First-principles data

Compound	Symmetry	Functional	Result
CsCuAlF6	Imma	r²SCAN+U	unit-cell volume 515.5 Å³; number of atoms in the cell 36; volume per atom 14.32 Å³
HfTi3C3Si	R3m, rhombohedral	r2SCAN	unit-cell volume (hexagonal axes) 294.7 Å³; number of atoms in the cell 24; volume per atom 12.28 Å³
InB2AlN4	P-4m2, tetragonal	PBE	unit-cell volume 73.31 Å³; number of formula units Z 1
Ni4Ga5	R-3m, rhombohedral	PBE	unit-cell volume (hexagonal axes) 362.9 Å³; number of formula units Z 3
Al5P4As	I-4	PET-OMat-S+D3(BJ) (machine-learned potential)	unit-cell volume 414.4 Å³; number of formula units Z 2
Ge6TiTe8	R-3, rhombohedral	rev-vdW-DF2	unit-cell volume (hexagonal axes, Z = 3) 1352 Å³
lithium niobate-type ZnGeO3	-	r2SCAN	unit-cell volume (hexagonal axes) 285.9 Å³; number of formula units Z 6
Lu2Cu2S5	P4_2/m, tetragonal	PET-OMat-S (machine-learned potential)	unit-cell volume (18 atoms) 350.2 Å³; volume per atom 19.45 Å³
HfZrC2	R-3m, rhombohedral	PET-MAD-S 1.6 (machine-learned potential)	unit-cell volume (hexagonal axes) 154.0 Å³; number of formula units Z 3
MnCr2TiO6	R3, rhombohedral	PET-OMat-S (machine-learned potential)	unit-cell volume (hexagonal axes) 321.9 Å³; number of atoms in the cell 30
rock-salt ZrB	Fm-3m, cubic	PBEsol	unit-cell volume 114.9 Å³; number of atoms in the cell 8; volume per atom 14.37 Å³
Ga3AsSb2	P3m1	PBE	unit-cell volume 335.4 Å³; number of formula units Z 2
HfPd2Co	P4/mmm, tetragonal	MS2	unit-cell volume 58.26 Å³; number of atoms in the cell 4
Th6PtCd2	P-62m, hexagonal	r2SCAN	unit-cell volume (Z = 1) 259.3 Å³
Cu2InGaSe2S2	Fmm2	r2SCAN	unit-cell volume (32 atoms) 685.5 Å³; volume per atom 21.42 Å³
LaY2LuO6	P3m1	PBE	unit-cell volume (Z = 1) 143.0 Å³